{"compound": "rhombohedral La6UO12", "space_group": "R-3, No. 148", "system": "(0001) face", "method": "DFT (r2SCAN)", "surface ionization energy [eV]": 5.46}
{"compound": "rhombohedral MgLu2TiO6", "space_group": "R-3, No. 148", "system": "(11-20) face, 10.9 Å thick film", "method": "hybrid DFT (HSE06)", "surface ionization energy [eV]": 7.06}